DFT results

Task: estimate the DFT-HSE06 result for the XPS Ba 3d5/2 signal of BaNb2O6 (barium metaniobate) [C222_1].
Answer: electron binding energy with the valence band edge E_v taken as zero 773.17 eV

Task: estimate the DFT-r2SCAN result for the XPS U 4f signal of C2H3O7PU [P2_1/c] (reference: uranium, in space group 63).
Answer: electron binding energy with the valence band edge E_v taken as zero 379.76 eV, core-level shift 2.36 eV, ΔBE (initial-state contribution) -0.20 eV and BE shift due to core-hole screening 2.56 eV

Q: What does DFT-r2SCAN give for the XPS As 3d signal of ordered Ga0.875Al0.125As [F-43m] (reference: arsenic, in space group 166)?
A: The electron binding energy with the valence band edge E_v taken as zero is 40.40 eV, the core-level shift is -1.30 eV, the ΔBE (initial-state contribution) is -1.63 eV and the BE shift due to core-hole screening is 0.33 eV.

Q: What does DFT-r2SCAN give for the Ge 3d core level of kesterite Cu2ZnGeS4 [I-4] (reference: germanium, in space group 227)?
A: The electron binding energy with the valence band edge E_v taken as zero is 30.58 eV, the core-level shift is 1.22 eV, the ΔBE (initial-state contribution) is 1.10 eV and the BE shift due to core-hole screening is 0.13 eV.